formula  symmetry  case  functional  exfoliation energy from HSE06 with the Tkatchenko–Scheffler correction [meV Å⁻²]
Sn3S4  C2/m  scheme: MBD-FI, parts: layers  HSE06+TS (on r²SCAN+rVV10's structures)  27.7